Calculated properties

Q: What does r2SCAN give for sodium rhodium platinum silicide (NaRhPtSi) [Cmcm]?
A: The unit cell volume (Z = 4) is 281.9 Å³.

Q: What does r2SCAN give for YTeCl [P4/nmm]?
A: The cell volume V is 153.0 Å³, the number of atoms in the cell is 6 and the volume per atom is 25.50 Å³.

Task: estimate the PBEsol result for indium gallium aluminum nitride (In<sub>2</sub>Ga<sub>3</sub>Al<sub>3</sub>N<sub>8</sub>) [Pm].
Answer: volume of the unit cell 192.0 Å³, number of formula units Z 1 and volume per atom 12.00 Å³

Q: What does mBEEF give for Ba3GeS2O3 [R3m]?
A: The unit cell volume (hexagonal axes, 27 atoms) is 664.7 Å³.

Q: What does LDA give for HfRu2Ge [Fm-3m]?
A: The unit cell volume is 231.4 Å³ and the number of atoms in the cell is 16.

Q: What does rVV10 give for cadmium antimonide (CdSb) [Pbca]?
A: The unit-cell volume (Z = 8) is 492.6 Å³.

Q: What does r2SCAN give for yttrium nickel silicide (YNiSi) [P4/nmm]?
A: The unit cell volume (Z = 2) is 106.1 Å³ and the volume per atom is 17.69 Å³.

Task: estimate the SevenNet-0 (machine-learned potential) result for Na<sub>2</sub>POF<sub>5</sub> [Imm2].
Answer: unit cell volume (18 atoms) 274.0 Å³ and volume per atom 15.22 Å³